{"formula": "LiMn2AgAs2", "sg": "P4_222", "xc": "r2SCAN", "maximum altermagnetic spin splitting [eV]": 0.41, "mean altermagnetic band splitting [eV]": 0.109, "altermagnetic (AM) stabilisation energy ΔE = min(E_non-AM) − min(EAM) [meV per magnetic atom]": 14.9}